Computed values

Formula, Functional, Remark, Result
MgF₂(110)/CdZnTe₂(100) [zincblende (110)], r²SCAN+rVV10, -, separation work 0.60 J/m²; minimum interfacial distance 2.38 angstrom; interfacial dipole shift 0.37 eV
CaF₂(111)/tetragonal BaTiO₃(100), r²SCAN+rVV10, -, separation work 0.806 J/m²; minimum interfacial distance 2.01 angstrom; interfacial dipole shift -0.675 eV
Ag(100)/Mg₂PN₃(100), r²SCAN+rVV10, this method failed a lab check: work of separation, separation work 1.01 J/m²
ErAs(100)/Er(10-10), r²SCAN+rVV10, -, separation work 1.68 J/m²; minimum interfacial distance 2.73 angstrom; Φ(ErAs) − Φ(Er) 0.523 eV